| crystal | space group | system | functional | third-order anharmonic force in classically sampled thermal configurations as a percent of the harmonic force | 100 × τ_4ph⁻¹/τ_total⁻¹ for heat-carrying modes | 100 × κC/(κP + κC) |
|---|---|---|---|---|---|---|
| SrNi(SO4)2 | R-3, No. 148 | temperature: 300 K | r2SCAN+U | 12 | 14 | 12 |
| CuMg2GaS4 | I-42m | at 600 K | r2SCAN meta-GGA | 29 | 24 | 10 |
| SrCaTe4 | P4/nbm, No. 125 | temperature: 300 K | r2SCAN+rVV10 | 22 | 8 | 7 |
| Fe2(SeO3)3 | P63/m | at 600 K | r2SCAN+U | 22 | 24 | 30 |